Computed values

Within r2SCAN+D3, pyrite-type manganese diselenide (Pa-3) (remark: D3 may have made this false; in its own antiferromagnetic order) is found to have a total magnetic moment of 0.00 μB per formula unit. SrAl2Te4 (P4/nbm) was studied in r2SCAN+rVV10, where its total magnetic moment per formula unit equals 0.00 μB. Within PBEsol, Ti10Ga3Sb3 (Fmm2) is found to have a total spin moment per formula unit of 0.00 μB. Within r2SCAN, CoPt2Sn (P4/mmm) (remark: not the ground state) is found to have a magnetic moment per formula unit of 1.93 μB. PuPd2Au4 (I4/mmm) was studied in r2SCAN, where its net moment per formula unit equals 0.00 μB. CaThF6 (P-6m2) was studied in r2SCAN0, where its M_tot per f.u. equals 0.00 μB. CuPt-ordered InGaSb2 (R3m) was studied in r2SCAN+rVV10, where its magnetic moment equals 0.00 μB/formula unit. Within HSEsol, Mg31BeSe32 (P-43m) is found to have a magnetic moment of 0.00 μB/formula unit. Rb2PtS2 (Immm) was studied in HSEsol, where its magnetic moment equals 0.00 μB per formula unit. Within PBEsol, InGaCuO4 (R3m) is found to have a total magnetic moment of 1.01 μB per formula unit. Within r2SCAN+U, CrRuCl6 (P-62m) (remark: the magnetic order is undecided) is found to have a magnetic moment per formula unit of 0.00 μB. Ti3Fe8Ge (R3m) was studied in r2SCAN, where its total magnetic moment equals 15.27 μB/formula unit. Within r2SCAN, Li3Co3OF7 (Cm) (remark: another spin order may be lower) is found to have a M_tot per f.u. of 3.00 μB. Within PBE, Li4Pb7 (Immm) is found to have a total spin moment of 0.00 μB per formula unit. Mg8TcCd8Sn15As32 (P-4) was studied in r2SCAN+rVV10, where its net magnetic moment equals 0.00 μB per formula unit. Within r2SCAN, LiSc3Zn4 (Im-3m) is found to have a total magnetic moment of 0.00 μB/formula unit. Within PBE, Cr6PAs5 (R32) (remark: another spin order may be lower) is found to have a net magnetic moment of 13.02 μB per formula unit. Within LAK, LiZn4P3 (R3m) is found to have a total spin moment per formula unit of 0.00 μB. PbY3N2 (P63/mmc) was studied in r2SCAN, where its total magnetic moment per formula unit equals 0.00 μB. Sr2MnAsO6 (I4/m) was studied in r2SCAN+U, where its net magnetic moment equals 4.0 μB/formula unit. LiInTeSe (Cc) was studied in r2SCAN+rVV10, where its total magnetic moment equals 0.00 μB per formula unit. Co5Cu (Pm) was studied in OFR2 (remark: another spin order may be lower), where its net magnetic moment equals 8.33 μB/formula unit. Within PBE, NaLiTi4O8 (F-43m) is found to have a M_tot per f.u. of 0.35 μB. MnAs3 (Im-3) was studied in r2SCAN, where its total magnetic moment equals 0.00 μB per formula unit.